Computed values

DFT-r2SCAN predicts that Zn17NbZr (R3m) has an average Zr Bader charge of 1.44 e, an average Nb Bader charge of 0.92 e and an average Zn Bader charge of -0.14 e.

DFT-r2SCAN gives MgPd3Au (C2/c) an average Mg Bader charge of 1.62 e, an average Pd Bader charge of -0.37 e and an average Au Bader charge of -0.52 e.

DFT-r2SCAN predicts that RuFeTa6 (I4/mmm) has an average Ta Bader charge of 0.34 e, an average Fe Bader charge of -0.57 e and an average Ru Bader charge of -1.45 e.

r2SCAN+rVV10 predicts that Bi3Au2 (P21/m) has an average Au Bader charge of -0.64 e and an average Bi Bader charge of 0.43 e.

r2SCAN+rVV10 predicts that TiGeTe6 (C2/m) has an average Ti Bader charge of 1.45 e, an average Ge Bader charge of 0.25 e and an average Te Bader charge of -0.28 e.

DFT-r2SCAN predicts that Al4La3Si2 (C2/m) has an average La Bader charge of 1.35 e and an average Si Bader charge of -2.36 e.

DFT-r2SCAN gives Au3PdLa3 (Imm2) an average La Bader charge of 1.55 e, an average Pd Bader charge of -0.92 e and an average Au Bader charge of -1.25 e.

DFT-r2SCAN gives CoTiLiH6 (F-43m) an average Li Bader charge of 0.89 e, an average Ti Bader charge of 1.58 e, an average Co Bader charge of 0.14 e and an average H Bader charge of -0.43 e.

DFT-r2SCAN predicts that Bi2Sc2Na2O (I4/mmm) has an average Na Bader charge of 0.82 e, an average Sc Bader charge of 1.64 e, an average Bi Bader charge of -1.72 e and an average O Bader charge of -1.49 e.

DFT-r2SCAN gives YZn3Ga2 (Immm) an average Y Bader charge of 1.58 e, an average Zn Bader charge of -0.18 e and an average Ga Bader charge of -0.53 e.

DFT-r2SCAN gives InHf3B (Pm-3m) an average Hf Bader charge of 1.31 e, an average In Bader charge of -1.45 e and an average B Bader charge of -2.49 e.

r2SCAN+rVV10 predicts that TlAuSe (Pmma) has an average Tl Bader charge of 0.56 e, an average Au Bader charge of -0.13 e and an average Se Bader charge of -0.44 e.

r2SCAN+rVV10 gives Ba2InBi3 (Pnma) an average Ba Bader charge of 1.25 e, an average In Bader charge of 0.08 e and an average Bi Bader charge of -0.86 e.

DFT-r2SCAN gives GaCo4Fe3 (P4/mmm) an average Fe Bader charge of 0.30 e, an average Co Bader charge of -0.27 e and an average Ga Bader charge of 0.17 e.

r2SCAN+U gives V2MnMgO6 (Cm) an average Mg Bader charge of 1.76 e, an average Mn Bader charge of 1.54 e, an average V Bader charge of 2.19 e and an average O Bader charge of -1.28 e.

DFT-r2SCAN predicts that BaRe2O8·H2O (P-1) has an average Ba Bader charge of 1.74 e, an average Re Bader charge of 2.95 e, an average O Bader charge of -0.99 e and an average H Bader charge of 0.62 e.

DFT-r2SCAN gives Ga3CoY3Ge2 (P-62m) an average Y Bader charge of 1.59 e, an average Co Bader charge of -0.82 e, an average Ga Bader charge of -0.28 e and an average Ge Bader charge of -1.55 e.

r2SCAN+U predicts that Bi2MgVO6 (P21/c) has an average Bi Bader charge of 1.96 e, an average Mg Bader charge of 1.76 e, an average V Bader charge of 2.19 e and an average O Bader charge of -1.31 e.

DFT-r2SCAN predicts that Zr8O3N2 (C2/m) has an average Zr Bader charge of 1.03 e, an average O Bader charge of -1.49 e and an average N Bader charge of -1.89 e.

DFT-r2SCAN gives Pd4Ti2HfAs4 (Pm) an average Hf Bader charge of 1.73 e, an average Ti Bader charge of 1.48 e, an average Pd Bader charge of -0.44 e and an average As Bader charge of -0.73 e.

DFT-r2SCAN predicts that Cu3SrK2F12 (R-3m) has an average K Bader charge of 0.92 e, an average Sr Bader charge of 1.74 e, an average Cu Bader charge of 1.66 e and an average F Bader charge of -0.71 e.

DFT-r2SCAN predicts that ordered Ba2.5Sr2.5Mg (C2/m) has an average Ba Bader charge of 0.46 e, an average Sr Bader charge of 0.25 e and an average Mg Bader charge of -1.77 e.

DFT-r2SCAN predicts that CaWO4 (P21/c) has an average Ca Bader charge of 1.63 e, an average W Bader charge of 3.17 e and an average O Bader charge of -1.20 e.

DFT-r2SCAN gives Ti4Fe3Pd (P4/mmm) an average Ti Bader charge of 1.26 e, an average Fe Bader charge of -1.13 e and an average Pd Bader charge of -1.66 e.

r2SCAN+rVV10 predicts that La6Si2AsI3 (C2/m) has an average La Bader charge of 1.42 e, an average Si Bader charge of -2.04 e, an average As Bader charge of -1.84 e and an average I Bader charge of -0.87 e.

r2SCAN+rVV10 predicts that K3SbS4 (I-43m) has an average K Bader charge of 0.82 e, an average Sb Bader charge of 1.61 e and an average S Bader charge of -1.02 e.

r2SCAN+rVV10 predicts that Na3Y3PuSe8 (R-3m) has an average Na Bader charge of 0.86 e, an average Y Bader charge of 1.97 e, an average Pu Bader charge of 1.82 e and an average Se Bader charge of -1.29 e.

DFT-r2SCAN gives Cr5Se8 (P-3m1) an average Cr Bader charge of 1.23 e and an average Se Bader charge of -0.77 e.

DFT-r2SCAN predicts that Sn3Ag5Ba2 (Ibam) has an average Ba Bader charge of 1.30 e, an average Ag Bader charge of -0.41 e and an average Sn Bader charge of -0.19 e.

r2SCAN+rVV10 gives C7H10Al3FNO12P3 (P-1) an average N Bader charge of -1.33 e, an average H Bader charge of 0.09 e, an average Al Bader charge of 2.61 e, an average C Bader charge of 0.19 e, an average P Bader charge of 3.92 e and an average O Bader charge of -1.63 e.

DFT-r2SCAN predicts that Zn2Cu3Ni2 (P-1) has an average Ni Bader charge of -0.17 e, an average Cu Bader charge of -0.05 e and an average Zn Bader charge of 0.24 e.

r2SCAN+rVV10 gives Ta3SI7 (P3m1) an average Ta Bader charge of 1.40 e, an average S Bader charge of -0.97 e and an average I Bader charge of -0.46 e.